DFT results

CdAlCl4 (cadmium aluminum chloride) (P-1) / the Bethe-Salpeter equation (on r²SCAN's bands) / lowest singlet exciton binding energy from the Bethe–Salpeter equation: 1.004 eV / splitting between the lowest singlet and the lowest bright exciton: 0.000 meV / splitting between the lowest singlet and the first non-dark singlet: 0.000 meV / total oscillator strength of the first bright excitonic transition: 2.47 per nm³ / lowest bright exciton oscillator strength for optimally polarised light: 7.4 per nm³ / singlet–triplet energy gap ΔE_ST: 1220.8 meV
danburite (CaSi2B2O8), gap: G0W0 / the Bethe-Salpeter equation (on r²SCAN's bands) / lowest singlet exciton binding energy from the Bethe–Salpeter equation: 0.968 eV / splitting between the lowest singlet and the first non-dark singlet: 151 meV / singlet–triplet energy gap ΔE_ST: 150.5 meV
CdN2H6Br2 (Cmm2) / the Bethe-Salpeter equation (on r²SCAN's bands) / lowest singlet exciton binding energy from the Bethe–Salpeter equation: 0.475 eV / splitting between the lowest singlet and the lowest bright exciton: 107 meV / splitting between the lowest singlet and the first non-dark singlet: 107 meV / total oscillator strength of the first bright excitonic transition: 0.73 per nm³ / lowest bright exciton oscillator strength for optimally polarised light: 2.2 per nm³ / singlet–triplet energy gap ΔE_ST: 289.6 meV
ZrGe2O6 (P-31m) / the Bethe-Salpeter equation (on r²SCAN's bands) / lowest singlet exciton binding energy from the Bethe–Salpeter equation: 0.785 eV / splitting between the lowest singlet and the lowest bright exciton: 53 meV / total oscillator strength of the first bright excitonic transition: 0.27 per nm³ / singlet–triplet energy gap ΔE_ST: 16.5 meV
ScOCl (R-3m) / the Bethe-Salpeter equation (on r²SCAN's bands) / lowest singlet exciton binding energy from the Bethe–Salpeter equation: 1.021 eV / splitting between the lowest singlet and the lowest bright exciton: 0.000 meV / splitting between the lowest singlet and the first non-dark singlet: 0.000 meV / total oscillator strength of the first bright excitonic transition: 0.73 per nm³ / lowest bright exciton oscillator strength for optimally polarised light: 1.1 per nm³ / singlet–triplet energy gap ΔE_ST: 28.3 meV
cubic PbCsF3 / the Bethe-Salpeter equation (on r²SCAN's bands) / lowest singlet exciton binding energy from the Bethe–Salpeter equation: 0.419 eV / splitting between the lowest singlet and the lowest bright exciton: 0.000 meV / total oscillator strength of the first bright excitonic transition: 2.44 per nm³ / singlet–triplet energy gap ΔE_ST: 174.9 meV
spinel ZnGa2O4 (Fd-3m) / the Bethe-Salpeter equation (on r²SCAN's bands) / lowest singlet exciton binding energy from the Bethe–Salpeter equation: 0.245 eV / splitting between the lowest singlet and the lowest bright exciton: 0.000 meV
Li4ZnO3 (Pmn21) / the Bethe-Salpeter equation (on r²SCAN's bands) / lowest singlet exciton binding energy from the Bethe–Salpeter equation: 0.917 eV / splitting between the lowest singlet and the lowest bright exciton: 0.000 meV / total oscillator strength of the first bright excitonic transition: 0.78 per nm³ / lowest bright exciton oscillator strength for optimally polarised light: 2.4 per nm³ / singlet–triplet energy gap ΔE_ST: 128.8 meV
AlLi4H3O2 (R-3m) / the Bethe-Salpeter equation (on r²SCAN's bands) / lowest singlet exciton binding energy from the Bethe–Salpeter equation: 0.700 eV / splitting between the lowest singlet and the lowest bright exciton: 0.000 meV / total oscillator strength of the first bright excitonic transition: 10.13 per nm³
Cs2RbCl3 (P-3m1) / the Bethe-Salpeter equation (on r²SCAN's bands) / lowest singlet exciton binding energy from the Bethe–Salpeter equation: 0.834 eV / splitting between the lowest singlet and the lowest bright exciton: 0.000 meV / splitting between the lowest singlet and the first non-dark singlet: 0.000 meV / total oscillator strength of the first bright excitonic transition: 4.80 per nm³ / lowest bright exciton oscillator strength for optimally polarised light: 14.4 per nm³ / singlet–triplet energy gap ΔE_ST: 176.5 meV
Fr2KYCl6 (francium potassium yttrium chloride) (Fm-3m) / the Bethe-Salpeter equation (on r²SCAN's bands) / lowest singlet exciton binding energy from the Bethe–Salpeter equation: 1.972 eV / splitting between the lowest singlet and the lowest bright exciton: 380 meV / total oscillator strength of the first bright excitonic transition: 1.76 per nm³ / lowest bright exciton oscillator strength for optimally polarised light: 1.8 per nm³ / singlet–triplet energy gap ΔE_ST: 187.8 meV
double perovskite Ba2NaIO6 / the Bethe-Salpeter equation (on r²SCAN's bands) / lowest singlet exciton binding energy from the Bethe–Salpeter equation: 0.933 eV / splitting between the lowest singlet and the lowest bright exciton: 812 meV / singlet–triplet energy gap ΔE_ST: 305.6 meV
SrHF (F-43m) / the Bethe-Salpeter equation (on r²SCAN's bands) / lowest singlet exciton binding energy from the Bethe–Salpeter equation: 1.709 eV / splitting between the lowest singlet and the lowest bright exciton: 0.000 meV / splitting between the lowest singlet and the first non-dark singlet: 0.000 meV / total oscillator strength of the first bright excitonic transition: 6.35 per nm³ / lowest bright exciton oscillator strength for optimally polarised light: 6.3 per nm³ / singlet–triplet energy gap ΔE_ST: 442.9 meV
RbPF6 (R-3), gap: HSE06 / the Bethe-Salpeter equation (on r²SCAN's bands) / lowest singlet exciton binding energy from the Bethe–Salpeter equation: 2.713 eV / splitting between the lowest singlet and the lowest bright exciton: 1020 meV / total oscillator strength of the first bright excitonic transition: 0.74 per nm³ / lowest bright exciton oscillator strength for optimally polarised light: 1.1 per nm³ / singlet–triplet energy gap ΔE_ST: 427.7 meV
elpasolite Cs2KAlF6 (Fm-3m) / the Bethe-Salpeter equation (on r²SCAN's bands) / lowest singlet exciton binding energy from the Bethe–Salpeter equation: 1.412 eV / splitting between the lowest singlet and the lowest bright exciton: 251 meV / total oscillator strength of the first bright excitonic transition: 16.92 per nm³ / lowest bright exciton oscillator strength for optimally polarised light: 16.9 per nm³ / singlet–triplet energy gap ΔE_ST: 239.2 meV
NbCsI4Cl2 (C2) / the Bethe-Salpeter equation (on r²SCAN's bands) / lowest singlet exciton binding energy from the Bethe–Salpeter equation: 0.836 eV / splitting between the lowest singlet and the lowest bright exciton: 302 meV / singlet–triplet energy gap ΔE_ST: 354.2 meV
Na2Ge3O7 (Cmc21), gap: G0W0 / the Bethe-Salpeter equation (on r²SCAN's bands) / lowest singlet exciton binding energy from the Bethe–Salpeter equation: 0.910 eV / splitting between the lowest singlet and the lowest bright exciton: 0.000 meV / splitting between the lowest singlet and the first non-dark singlet: 0.000 meV / total oscillator strength of the first bright excitonic transition: 0.50 per nm³ / lowest bright exciton oscillator strength for optimally polarised light: 1.5 per nm³ / singlet–triplet energy gap ΔE_ST: 247.6 meV
NbCsO2F2 (P4/mmm), gap: G0W0 / the Bethe-Salpeter equation (on r²SCAN's bands) / lowest singlet exciton binding energy from the Bethe–Salpeter equation: 0.563 eV / splitting between the lowest singlet and the lowest bright exciton: 0.000 meV / total oscillator strength of the first bright excitonic transition: 1.98 per nm³ / lowest bright exciton oscillator strength for optimally polarised light: 3.0 per nm³ / singlet–triplet energy gap ΔE_ST: 45.0 meV
KBr3 (R-3m) / the Bethe-Salpeter equation (on r²SCAN's bands) / lowest singlet exciton binding energy from the Bethe–Salpeter equation: 1.912 eV / splitting between the lowest singlet and the lowest bright exciton: 1209 meV / singlet–triplet energy gap ΔE_ST: 548.2 meV
Li2CeBr6 (lithium cerium bromide) (P-31m) / the Bethe-Salpeter equation (on r²SCAN's bands) / lowest singlet exciton binding energy from the Bethe–Salpeter equation: 1.281 eV / splitting between the lowest singlet and the lowest bright exciton: 256 meV / total oscillator strength of the first bright excitonic transition: 0.27 per nm³ / singlet–triplet energy gap ΔE_ST: 45.4 meV
LiYSnBr6 (lithium yttrium tin bromide) (P312) / the Bethe-Salpeter equation (on r²SCAN's bands) / lowest singlet exciton binding energy from the Bethe–Salpeter equation: 0.539 eV / splitting between the lowest singlet and the lowest bright exciton: 0.000 meV / total oscillator strength of the first bright excitonic transition: 1.78 per nm³ / singlet–triplet energy gap ΔE_ST: 811.7 meV
KScO2 (potassium scandium oxide) (R-3m), gap: G0W0 / the Bethe-Salpeter equation (on r²SCAN's bands) / lowest singlet exciton binding energy from the Bethe–Salpeter equation: 0.917 eV / splitting between the lowest singlet and the lowest bright exciton: 0.000 meV / splitting between the lowest singlet and the first non-dark singlet: 0.000 meV / total oscillator strength of the first bright excitonic transition: 1.73 per nm³ / lowest bright exciton oscillator strength for optimally polarised light: 2.6 per nm³ / singlet–triplet energy gap ΔE_ST: 176.5 meV